Simulation summary

formula; symmetry; method; remark; result
NiZrGe; Pnma; r2SCAN+SOC; The undoped crystal's own electrons and holes change the coefficient by 10 μV/K or more up to 10²¹ per cm³ at 300 K, up to 10²¹ at 600 K and up to 10²¹ at 900 K, and the second set's often at heavier doping and lower temperature too. Those values, of which some even have their sign reversed, hang on the overlap, and on giving electrons and holes the same relaxation time. HSE06 gives these bands no gap; "undoped conductivity over relaxation time (a, 300 K) 18 ×10¹⁸ per Ω m s; undoped conductivity over relaxation time (a, 600 K) 22 ×10¹⁸ per Ω m s; undoped conductivity over relaxation time (a, 900 K) 27 ×10¹⁸ per Ω m s; undoped conductivity over relaxation time (b, 300 K) 37 ×10¹⁸ per Ω m s; undoped conductivity over relaxation time (b, 600 K) 44 ×10¹⁸ per Ω m s; undoped conductivity over relaxation time (b, 900 K) 53 ×10¹⁸ per Ω m s"
Bi2Ge2S5; P-3m1; r2SCAN+SOC; The undoped crystal's own electrons and holes change the coefficient by 10 μV/K or more up to 10¹⁹ per cm³ at 600 K and up to 10²⁰ at 900 K, and the second set's often at heavier doping and lower temperature too. Those values hang on the gap, and on giving electrons and holes the same relaxation time. r2SCAN usually makes a gap too narrow. HSE06 gives these bands a gap of 0.62 eV; "undoped conductivity over relaxation time (a, 300 K) 0.0012 ×10¹⁸ per Ω m s; undoped conductivity over relaxation time (a, 600 K) 0.16 ×10¹⁸ per Ω m s; undoped conductivity over relaxation time (a, 900 K) 1.0 ×10¹⁸ per Ω m s; undoped conductivity over relaxation time (c, 300 K) 0.0010 ×10¹⁸ per Ω m s; undoped conductivity over relaxation time (c, 600 K) 0.097 ×10¹⁸ per Ω m s; undoped conductivity over relaxation time (c, 900 K) 0.45 ×10¹⁸ per Ω m s"
TeSe2; C2; r2SCAN+SOC; The undoped crystal's own electrons and holes change the coefficient by 10 μV/K or more up to 10¹⁹ per cm³ at 900 K, and the second set's often at heavier doping and lower temperature too. Those values hang on the gap, and on giving electrons and holes the same relaxation time. r2SCAN usually makes a gap too narrow. HSE06 gives these bands a gap of 1.05 eV; "undoped conductivity over relaxation time (600 K) 0.0099 ×10¹⁸ per Ω m s; undoped conductivity over relaxation time (900 K) 0.19 ×10¹⁸ per Ω m s"
BaAl2Si2; Pnma; HSE06+SOC; -; "undoped conductivity over relaxation time (c, 300 K) 4.0 ×10¹⁸ per Ω m s; undoped conductivity over relaxation time (c, 600 K) 5.9 ×10¹⁸ per Ω m s; undoped conductivity over relaxation time (c, 900 K) 8.3 ×10¹⁸ per Ω m s"
SnMgAg2Te4; I-42m; r2SCAN+SOC; The undoped crystal's own electrons and holes change the coefficient by 10 μV/K or more up to 10¹⁹ per cm³ at 600 K and up to 10¹⁹ at 900 K, and the second set's often at heavier doping and lower temperature too. Those values, of which some even have their sign reversed, hang on the gap, and on giving electrons and holes the same relaxation time. r2SCAN usually makes a gap too narrow. HSE06 gives these bands a gap of 0.64 eV; "undoped conductivity over relaxation time (300 K) 0.0059 ×10¹⁸ per Ω m s; undoped conductivity over relaxation time (600 K) 0.19 ×10¹⁸ per Ω m s; undoped conductivity over relaxation time (900 K) 0.85 ×10¹⁸ per Ω m s"
ordered ZnSnSb1.5P0.5; C2; r2SCAN+SOC; The undoped crystal's own electrons and holes change the coefficient by 10 μV/K or more up to 10¹⁹ per cm³ at 600 K and up to 10¹⁹ at 900 K, and the second set's often at heavier doping and lower temperature too. Those values, of which some even have their sign reversed, hang on the gap, and on giving electrons and holes the same relaxation time. r2SCAN usually makes a gap too narrow. HSE06 gives these bands a gap of 0.55 eV; "undoped conductivity over relaxation time (300 K) 0.015 ×10¹⁸ per Ω m s; undoped conductivity over relaxation time (600 K) 0.37 ×10¹⁸ per Ω m s; undoped conductivity over relaxation time (900 K) 1.5 ×10¹⁸ per Ω m s"
RuBiTe; P21/c; r2SCAN+SOC; The undoped crystal's own electrons and holes change the coefficient by 10 μV/K or more up to 10¹⁹ per cm³ at 600 K and up to 10²⁰ at 900 K, and the second set's often at heavier doping and lower temperature too. Those values, of which some even have their sign reversed, hang on the gap, and on giving electrons and holes the same relaxation time. r2SCAN usually makes a gap too narrow. HSE06 gives these bands a gap of 0.76 eV; "undoped conductivity over relaxation time (300 K) 0.00092 ×10¹⁸ per Ω m s; undoped conductivity over relaxation time (600 K) 0.14 ×10¹⁸ per Ω m s; undoped conductivity over relaxation time (900 K) 0.98 ×10¹⁸ per Ω m s"
Pb2Se5; P1; HSE06+SOC; -; "undoped conductivity over relaxation time (300 K) 2.1e-05 ×10¹⁸ per Ω m s; undoped conductivity over relaxation time (600 K) 0.023 ×10¹⁸ per Ω m s; undoped conductivity over relaxation time (900 K) 0.33 ×10¹⁸ per Ω m s"
ZrGeTe3Se; Cmc21; r2SCAN+SOC; The undoped crystal's own electrons and holes change the coefficient by 10 μV/K or more up to 10¹⁸ per cm³ at 600 K and up to 10¹⁹ at 900 K, and the second set's often at heavier doping and lower temperature too. Those values hang on the gap, and on giving electrons and holes the same relaxation time. r2SCAN usually makes a gap too narrow. HSE06 gives these bands a gap of 0.84 eV; "undoped conductivity over relaxation time (a, 300 K) 3.4e-05 ×10¹⁸ per Ω m s; undoped conductivity over relaxation time (a, 600 K) 0.025 ×10¹⁸ per Ω m s; undoped conductivity over relaxation time (a, 900 K) 0.30 ×10¹⁸ per Ω m s; undoped conductivity over relaxation time (b, 300 K) 2.2e-05 ×10¹⁸ per Ω m s; undoped conductivity over relaxation time (b, 600 K) 0.013 ×10¹⁸ per Ω m s; undoped conductivity over relaxation time (b, 900 K) 0.13 ×10¹⁸ per Ω m s"
GaYI; P-3m1; r2SCAN+SOC; The undoped crystal's own electrons and holes change the coefficient by 10 μV/K or more up to 10²¹ per cm³ at 300 K, up to 10²¹ at 600 K and up to 10²¹ at 900 K, and the second set's often at heavier doping and lower temperature too. Those values, of which some even have their sign reversed, hang on the overlap, and on giving electrons and holes the same relaxation time. r2SCAN can close a real gap. HSE06 gives these bands no gap; "undoped conductivity over relaxation time (300 K) 32 ×10¹⁸ per Ω m s; undoped conductivity over relaxation time (600 K) 35 ×10¹⁸ per Ω m s; undoped conductivity over relaxation time (900 K) 38 ×10¹⁸ per Ω m s"
ScBiAg2Se4; P2/m; HSE06+SOC; -; "undoped conductivity over relaxation time (600 K) 0.0037 ×10¹⁸ per Ω m s; undoped conductivity over relaxation time (900 K) 0.088 ×10¹⁸ per Ω m s"
HfLa2N2S2; I4/mmm; HSE06+SOC; -; undoped conductivity over relaxation time (900 K) 0.00028 ×10¹⁸ per Ω m s
CaSr2BN3; P4/mmm; HSE06+SOC; -; undoped conductivity over relaxation time (900 K) 0.00021 ×10¹⁸ per Ω m s
Cs2Pt; P63/mmc; r2SCAN+SOC; "The undoped crystal's own electrons and holes change the coefficient by 10 μV/K or more up to 10¹⁸ per cm³ at 900 K, and the second set's often at heavier doping and lower temperature too. Those values hang on the gap, and on giving electrons and holes the same relaxation time. HSE06 gives these bands a gap of 2.17 eV; The holes are so heavy that they may hop rather than move in bands, which the calculation assumes"; "undoped conductivity over relaxation time (a, 900 K) 0.0021 ×10¹⁸ per Ω m s; undoped conductivity over relaxation time (c, 900 K) 0.0070 ×10¹⁸ per Ω m s"
SnCdCu2Te3Se; Cm; HSE06+SOC; -; "undoped conductivity over relaxation time (third, 300 K) 4.9e-05 ×10¹⁸ per Ω m s; undoped conductivity over relaxation time (third, 600 K) 0.021 ×10¹⁸ per Ω m s; undoped conductivity over relaxation time (third, 900 K) 0.21 ×10¹⁸ per Ω m s"
CaBaSi; P4/nmm; r2SCAN+SOC; The undoped crystal's own electrons and holes change the coefficient by 10 μV/K or more up to 10¹⁸ per cm³ at 300 K, up to 10²⁰ at 600 K and up to 10²⁰ at 900 K, and the second set's often at heavier doping and lower temperature too. Those values, of which some even have their sign reversed, hang on the gap, and on giving electrons and holes the same relaxation time. r2SCAN usually makes a gap too narrow. HSE06 gives these bands a gap of 0.44 eV; "undoped conductivity over relaxation time (a, 300 K) 0.056 ×10¹⁸ per Ω m s; undoped conductivity over relaxation time (a, 600 K) 0.97 ×10¹⁸ per Ω m s; undoped conductivity over relaxation time (a, 900 K) 3.1 ×10¹⁸ per Ω m s; undoped conductivity over relaxation time (c, 300 K) 0.0071 ×10¹⁸ per Ω m s; undoped conductivity over relaxation time (c, 600 K) 0.14 ×10¹⁸ per Ω m s; undoped conductivity over relaxation time (c, 900 K) 0.46 ×10¹⁸ per Ω m s"
ordered Ba3As0.5P1.5; R3; HSE06+SOC; -; "undoped conductivity over relaxation time (a, 900 K) 0.0016 ×10¹⁸ per Ω m s; undoped conductivity over relaxation time (c, 900 K) 0.0025 ×10¹⁸ per Ω m s"
CdAg2SiTe3S; Cm; HSE06+SOC; -; "undoped conductivity over relaxation time (600 K) 6e-05 ×10¹⁸ per Ω m s; undoped conductivity over relaxation time (900 K) 0.0047 ×10¹⁸ per Ω m s"
Zn2Sr2O2TeS; P3m1; HSE06+SOC; -; "undoped conductivity over relaxation time (a, 900 K) 0.0020 ×10¹⁸ per Ω m s; undoped conductivity over relaxation time (c, 900 K) 0.00024 ×10¹⁸ per Ω m s"
InAgSeS; I212121; r2SCAN+SOC; The undoped crystal's own electrons and holes change the coefficient by 10 μV/K or more up to 10¹⁸ per cm³ at 600 K and up to 10¹⁹ at 900 K, and the second set's often at heavier doping and lower temperature too. Those values, of which some even have their sign reversed, hang on the gap, and on giving electrons and holes the same relaxation time. r2SCAN usually makes a gap too narrow. HSE06 gives these bands a gap of 1.23 eV; "undoped conductivity over relaxation time (600 K) 0.0075 ×10¹⁸ per Ω m s; undoped conductivity over relaxation time (900 K) 0.12 ×10¹⁸ per Ω m s"
SrMg2Sb2; P-3m1; HSE06+SOC; -; "undoped conductivity over relaxation time (600 K) 3.8e-05 ×10¹⁸ per Ω m s; undoped conductivity over relaxation time (900 K) 0.0042 ×10¹⁸ per Ω m s"
Sb3AsTe6; P21/m; HSE06+SOC; -; "undoped conductivity over relaxation time (300 K) 0.017 ×10¹⁸ per Ω m s; undoped conductivity over relaxation time (600 K) 0.54 ×10¹⁸ per Ω m s; undoped conductivity over relaxation time (900 K) 1.9 ×10¹⁸ per Ω m s"
1T-zirconium diselenide; -; r2SCAN+SOC; The undoped crystal's own electrons and holes change the coefficient by 10 μV/K or more up to 10¹⁹ per cm³ at 600 K and up to 10¹⁹ at 900 K, and the second set's often at heavier doping and lower temperature too. Those values hang on the gap, and on giving electrons and holes the same relaxation time. r2SCAN usually makes a gap too narrow. HSE06 gives these bands a gap of 0.80 eV; "undoped conductivity over relaxation time (300 K) 0.00026 ×10¹⁸ per Ω m s; undoped conductivity over relaxation time (600 K) 0.091 ×10¹⁸ per Ω m s; undoped conductivity over relaxation time (900 K) 0.84 ×10¹⁸ per Ω m s"
Ni4Ti2HfAs4; Pm; r2SCAN+SOC; The undoped crystal's own electrons and holes change the coefficient by 10 μV/K or more up to 10²⁰ per cm³ at 300 K, up to 10²¹ at 600 K and up to 10²¹ at 900 K, and the second set's often at heavier doping and lower temperature too. Those values, of which some even have their sign reversed, hang on the overlap, and on giving electrons and holes the same relaxation time. r2SCAN can close a real gap. HSE06 gives these bands no gap; "undoped conductivity over relaxation time (300 K) 18 ×10¹⁸ per Ω m s; undoped conductivity over relaxation time (600 K) 22 ×10¹⁸ per Ω m s; undoped conductivity over relaxation time (900 K) 26 ×10¹⁸ per Ω m s"
half-Heusler ScNiSb; F-43m; HSE06+SOC; -; "undoped conductivity over relaxation time (300 K) 0.0043 ×10¹⁸ per Ω m s; undoped conductivity over relaxation time (600 K) 0.36 ×10¹⁸ per Ω m s; undoped conductivity over relaxation time (900 K) 2.0 ×10¹⁸ per Ω m s"
Cu2HfTe3; C2/m; r2SCAN+SOC; The undoped crystal's own electrons and holes change the coefficient by 10 μV/K or more up to 10¹⁹ per cm³ at 300 K, up to 10¹⁹ at 600 K and up to 10²⁰ at 900 K, and the second set's often at heavier doping and lower temperature too. Those values, of which some even have their sign reversed, hang on the gap, and on giving electrons and holes the same relaxation time. r2SCAN usually makes a gap too narrow. HSE06 gives these bands a gap of 0.41 eV; "undoped conductivity over relaxation time (300 K) 0.26 ×10¹⁸ per Ω m s; undoped conductivity over relaxation time (600 K) 1.7 ×10¹⁸ per Ω m s; undoped conductivity over relaxation time (900 K) 3.9 ×10¹⁸ per Ω m s"
In2BaAs2; P2/m; HSE06+SOC; -; "undoped conductivity over relaxation time (600 K) 0.0039 ×10¹⁸ per Ω m s; undoped conductivity over relaxation time (900 K) 0.061 ×10¹⁸ per Ω m s"
PbIn4Sr3; Cmcm; r2SCAN+SOC; The undoped crystal's own electrons and holes change the coefficient by 10 μV/K or more up to 10²⁰ per cm³ at 300 K, up to 10²¹ at 600 K and up to 10²¹ at 900 K, and the second set's often at heavier doping and lower temperature too. Those values hang on the overlap, and on giving electrons and holes the same relaxation time. r2SCAN can close a real gap. HSE06 gives these bands no gap; "undoped conductivity over relaxation time (a, 300 K) 98 ×10¹⁸ per Ω m s; undoped conductivity over relaxation time (a, 600 K) 100 ×10¹⁸ per Ω m s; undoped conductivity over relaxation time (a, 900 K) 110 ×10¹⁸ per Ω m s; undoped conductivity over relaxation time (b, 300 K) 48 ×10¹⁸ per Ω m s; undoped conductivity over relaxation time (b, 600 K) 50 ×10¹⁸ per Ω m s; undoped conductivity over relaxation time (b, 900 K) 53 ×10¹⁸ per Ω m s"
CaSr2P4; Fdd2; HSE06+SOC; -; "undoped conductivity over relaxation time (a, 900 K) 0.00058 ×10¹⁸ per Ω m s; undoped conductivity over relaxation time (b, 900 K) 0.0017 ×10¹⁸ per Ω m s; undoped conductivity over relaxation time (c, 900 K) 0.0018 ×10¹⁸ per Ω m s"
PtGeSeS2; C2/m; r2SCAN+SOC; The undoped crystal's own electrons and holes change the coefficient by 10 μV/K or more up to 10¹⁸ per cm³ at 900 K, and the second set's often at heavier doping and lower temperature too. Those values hang on the gap, and on giving electrons and holes the same relaxation time. r2SCAN usually makes a gap too narrow. HSE06 gives these bands a gap of 1.72 eV; "undoped conductivity over relaxation time (600 K) 7.8e-05 ×10¹⁸ per Ω m s; undoped conductivity over relaxation time (900 K) 0.0052 ×10¹⁸ per Ω m s"
ScPSe4; P-1; r2SCAN+SOC; The undoped crystal's own electrons and holes change the coefficient by 10 μV/K or more up to 10¹⁸ per cm³ at 900 K, and the second set's often at heavier doping and lower temperature too. Those values hang on the gap, and on giving electrons and holes the same relaxation time. r2SCAN usually makes a gap too narrow. HSE06 gives these bands a gap of 1.72 eV; "undoped conductivity over relaxation time (best conducting, 600 K) 0.00016 ×10¹⁸ per Ω m s; undoped conductivity over relaxation time (best conducting, 900 K) 0.012 ×10¹⁸ per Ω m s; undoped conductivity over relaxation time (second, 600 K) 9.2e-05 ×10¹⁸ per Ω m s; undoped conductivity over relaxation time (second, 900 K) 0.0069 ×10¹⁸ per Ω m s; undoped conductivity over relaxation time (third, 600 K) 3.1e-05 ×10¹⁸ per Ω m s; undoped conductivity over relaxation time (third, 900 K) 0.0022 ×10¹⁸ per Ω m s"
delta-yttrium sulfide; P21/m; r2SCAN+SOC; -; "undoped conductivity over relaxation time (best conducting, 900 K) 7.3e-05 ×10¹⁸ per Ω m s; undoped conductivity over relaxation time (second, 900 K) 2.1e-05 ×10¹⁸ per Ω m s; undoped conductivity over relaxation time (third, 900 K) 7.3e-06 ×10¹⁸ per Ω m s"